formula  symmetry  method  conventional cell volume (hexagonal axes) [Å³]  number of atoms in the cell
Zr2CO  R-3m  LDA  145.9  12